Simulation summary

According to r2SCAN+rVV10, C13H14FNO6 (space group P-1, #2) has an E_hull of 338 meV/atom, an atomisation energy per atom of 4.80 eV atom⁻¹ and a ρ_calc of 1.56 g/cc.